Simulation summary

When CsCoS2 [No. 160] (same cell size and shape as CsIrS2) is calculated with PBEsol+SOC, the hole effective mass (harmonic mean over directions) is 2.129 m_0.